{"compound": "Li2Ca2(CO3)3", "space_group": "R3", "method": "GGA-PBEsol", "frequency of the most intense infrared-active mode [cm-1]": 1406, "integrated molar absorption coefficient of the strongest IR line [km/mol per formula unit]": 6802, "summed intensity of all IR-active modes per unit volume [km/mol per Å³]": 63.54, "relative contribution of the strongest band to the total infrared intensity [%]": 60, "maximum zone-center phonon frequency without the nonanalytic correction [cm-1]": 1430}
{"compound": "tungstic oxide", "space_group": "P4/mmm", "system": "neutral oxygen vacancy (site 2 of 2), -0.5% biaxial (001) strain, 32-atom supercell, W-rich conditions", "method": "GGA-PBE", "remark": "doubtful: it includes the strain energy of another functional's geometry", "formation energy E_f [eV]": -0.07}
{"compound": "vanadium trioxide", "space_group": "C2/m", "experiment": "V2O3 (corundum, R-3c): density = 4.87 g/cm³ (given as specific gravity)", "method": "r2SCAN+U", "density [g cm⁻³]": 3.67, "E_hull (compound itself excluded from the hull) [meV/atom]": 160}
{"compound": "K2PdAs2", "space_group": "Cmcm", "method": "r2SCAN+rVV10", "maximum zone-center phonon frequency without the nonanalytic correction [cm-1]": 287, "wavenumber of the most intense Raman band [cm-1]": 287, "Raman efficiency of the most intense line above 50 cm⁻¹ [10⁻⁹ per cm and steradian]": 8438.5, "combined scattering efficiency of all Raman peaks above 50 cm⁻¹ (longitudinal optical phonons omitted) [10⁻⁹ per cm and steradian]": 19985.1, "fraction of the total integrated Raman intensity in the strongest peak [%]": 42}
{"compound": "CoPtAgAl3", "space_group": "P4mm", "method": "GGA-PBEsol", "mean atomic volume [Å^3/atom]": 13.8}
{"compound": "ordered Sn0.25Si0.75O2", "space_group": "C2/m", "system": "atomic ordering with C2/m symmetry", "method": "rigid-ion Morse (force field)", "mean atomic volume [Å^3/atom]": 9.2}
{"compound": "InGaSSe", "space_group": "R3m", "system": "sheet, 1 layer", "method": "PBE+D3(BJ)", "cleavage energy [J/m^2]": 0.30}
{"compound": "(100)-oriented polar orthorhombic zirconium oxide surface", "system": "t_film = 5.3 Å", "method": "GGA-PBEsol", "average nearest-neighbor distance ⟨dNN⟩ [Å]": 1.999, "geometric slab thickness excluding atomic radii [Å]": 4.485, "smallest interatomic separation [Å]": 1.994}